Simulation summary

post-perovskite MgSiO<sub>3</sub>, at 300 K | r2SCAN | frequency at 50% cumulative lattice thermal conductivity for 100 nm grains 251 cm^-1 | frequency at 90% cumulative lattice thermal conductivity for 100 nm grains 533 cm^-1
tetragonal RbInBr<sub>2</sub> (P4/mmm) | r2SCAN+rVV10 | E_above_hull 51 meV/atom | E<sub>coh</sub> 2.93 eV per atom | theoretical density 4.00 g/cm³
tetragonal Ba<sub>4</sub>SnF<sub>10</sub> (I4/m), p-type conduction | HSE06 with spin–orbit coupling (remark: The holes are so heavy that they may hop rather than move in bands, which the calculation assumes) | absolute Seebeck coefficient S(T = 600 K) at doping level N = 1e+18 cm⁻³ 768 μV/K | absolute Seebeck coefficient S(T = 600 K) at doping level N = 1e+19 cm⁻³ 569 μV/K | absolute Seebeck coefficient S(T = 600 K) at doping level N = 1e+20 cm⁻³ 370 μV/K | absolute Seebeck coefficient S(T = 600 K) at doping level N = 1e+21 cm⁻³ 161 μV/K
Sn0.743Sr0.257Te (Fm-3m), random alloy | HSE06 | computed bandgap 1.1 eV
tetragonal Bi<sub>2</sub>GaS<sub>4</sub> (P-4m2) | r2SCAN | spectral width of the transparent region above the lowest plasmon frequency 0.00 eV | hyperbolic window width ΔE 0.42 eV | C* (CIE L*C*h) 7 | CIE L* 66 | a* value -3 | colour coordinate b* -6
melt-quenched amorphous ZrAlO<sub>x</sub> (Zr:Al = 64:36) | r2SCAN (remark: a learned potential made the glass) | zero-frequency dielectric constant 18.254
triclinic MgFeV(P<sub>2</sub>O<sub>7</sub>)<sub>2</sub> (P1) | r2SCAN+U | mean net atomic charge of Mg from Bader analysis 1.79 e | mean net atomic charge of Fe from Bader analysis 2.03 e | mean net atomic charge of V from Bader analysis 2.09 e | mean net atomic charge of P from Bader analysis 3.89 e | mean net atomic charge of O from Bader analysis -1.53 e
monoclinic FrNp<sub>2</sub>F<sub>8</sub> (C2/m) | r2SCAN | N(E<sub>F</sub>) with SOC 0.81 per eV per atom